Crystal	Space group	System	Method	Remark	Result	expt.
TiAl2	Cmmm, orthorhombic	-	DFT-r2SCAN	-	real part of the relative permittivity at 633 nm 0.05; ε″(633 nm) 24	-
SrZnSn(PO4)2	P-1	Al on Zn's site	r²SCAN with HSE06 band edges	-	no. of unpaired electrons for defect charge +1 0.00; no. of unpaired electrons for defect charge 0 1; no. of unpaired electrons for defect charge -1 0.00	-
ponomarevite (K4Cu4OCl10)	-	-	DFT-r2SCAN	-	energy above the ground-state hull 0.0 meV atom⁻¹; cohesive energy per atom 3.24 eV per atom; ρ_calc 2.74 g/cm³	density 2.78 g/cm³ (ponomarevite, measured specific gravity)
amorphous Ge26Te67Se7	-	-	r²SCAN+rVV10	a learned potential made the glass; this method failed its lab check; its conductivities tend to be low	AF thermal conductivity at 100 K 0.120 W m-1 K-1; AF thermal conductivity at 150 K 0.124 W m-1 K-1; AF thermal conductivity at 200 K 0.126 W m-1 K-1; AF thermal conductivity at 250 K 0.127 W m-1 K-1; AF thermal conductivity at 400 K 0.128 W m-1 K-1; AF thermal conductivity at 500 K 0.128 W m-1 K-1	-
P-3m1 Ta2C(0001) on I4/mmm BaO2(001), fit 2	-	-	r²SCAN+rVV10	this method failed a lab check: work of separation	W_sep 5.41 J m⁻²	-
Cr2Te3 (dichromium tritelluride)	P-31c, trigonal	-	DFT-r2SCAN	-	formation enthalpy -0.46 eV per atom	-
RhNi4Al5	P4/mmm, tetragonal	-	HSE03	-	electronic density of states near the Fermi level (within about 0.2 eV) 0.301 states/eV per atom	-
L12 Pd3Au	-	-	r²SCAN + spin-orbit coupling	-	μ_orb of Pd (spins ∥ a) 0.027 Bohr magnetons	-
Mg2TiTaN4	P2/m, monoclinic	-	DFT-r2SCAN	-	electronic density of states near the Fermi level (within about 0.2 eV) 0.245 states/eV per atom	-
La2CoTiS5	Pnnm, orthorhombic	-	r²SCAN+rVV10	-	magnetization M 0.00 μB per atom	-
Cu2CdGeSe2S2	C2, monoclinic	point defect H_{i}	r²SCAN with HSE06 band edges	-	trap level Et − Ev (+/-) 1.08 eV; trap depth Ec − Et (+/-) 0.13 eV	-
Ca5Sn2As6	Pbam, orthorhombic	point defect As_{i}, optimal growth conditions for forming the defect	r²SCAN+rVV10 with HSE06 band edges	-	formation energy with the Fermi level at midgap 1.23 eV	-
LuNi2B2C (lutetium nickel borocarbide)	I4/mmm, tetragonal	-	revPBE	-	atomic volume 10.8 Å3/atom	-
CePd2Si2	-	slab model of the (100) surface, ~8 Å thick, outermost Ce replaced by Ca	DFT-PBEsol	-	mean nearest-neighbour distance 2.512 angstrom; separation of the outermost nuclei along the surface normal 6.290 angstrom; nearest-neighbour distance from a substitution site to the rest of the slab 3.112 angstrom	-
CdZnAsI	Pna2_1, orthorhombic	-	r²SCANh	-	calculated Eg (direct) 2.01 eV; ρ_calc 5.20 g/cm³; decomposition energy ΔEd (compound minus competing phases) 6 meV atom⁻¹	-
SrTiSn3	P6_3/mmc, hexagonal	119Sn nuclear gamma resonance (NGR) spectrum	DFT-r2SCAN	-	Sn isomer shift δ (vs. CaSnO3 or SnO2) 2.06 mm/s; quadrupolar splitting for Sn -0.62 mm/s; electric field gradient (EFG) Vzz at tin nuclei 6.71 ×10²¹ V/m²	-
Y2Sc3O7	C2/m, monoclinic	-	DFT-r2SCAN	-	bulk elastic modulus 185 GPa	-
MgMn2O4 (magnesium manganese(III) oxide)	Cc, monoclinic	-	r²SCAN+U shifted to the HSE06 gap	-	calculated absorption onset relative to the band gap 0.23 eV; threshold energy for direct absorption of 10 per micrometer 3.12 eV; optical absorption coefficient for vertical transitions at a wavelength of 589 nm 0.00 per μm; ideal solar conversion efficiency of a 0.5 micron thick PV cell without phonon-assisted absorption 12.2 %	-
VFe4Au	F-43m	-	DFT-r2SCAN	-	imaginary part of the dielectric constant due to interband transitions at 0.5 eV 22; imaginary part of the dielectric constant due to interband transitions at 0.75 eV 65; imaginary part of the dielectric constant due to interband transitions at 1 eV 64; imaginary part of the dielectric constant due to interband transitions at 1.25 eV 39; imaginary part of the dielectric constant due to interband transitions at 1.5 eV 35; imaginary part of the dielectric constant due to interband transitions at 2 eV 23	-
Y3Rh4In	R-3m, rhombohedral	-	DFT-r2SCAN	-	C11 183 GPa; C12 99.5 GPa; C13 95.4 GPa; C33 188 GPa; C44 38.3 GPa; C14 -5.6 GPa	-
SnSeTe	-	isolated sheet	DFT (LDA)	-	formation enthalpy -0.16 eV per atom	-
KNa3Ag2As2	Pm	-	r²SCAN shifted to the HSE06 gap	-	static refractive index n(0) 2.93; high-frequency dielectric constant 8.58; RI at 589 nm 3.63; long-wavelength Δn 0.650; Δn(589 nm) 1.079; threshold energy for direct absorption of 1 per micrometer 1.70 eV	-
C14H9CuNO5	P2_1, monoclinic	-	r²SCAN+rVV10	-	shear modulus 7.1 GPa; Young's modulus (Y) 19.1 GPa; Poisson's ratio (μ) 0.35; ρ_calc 1.97 g/cm³; bulk modulus 18.2 GPa; universal elastic anisotropy (AU) 6.3	-
NaGe3P3	Pmc2_1, orthorhombic	-	DFT-HSE06	-	calculated Eg (direct) 2.10 eV	-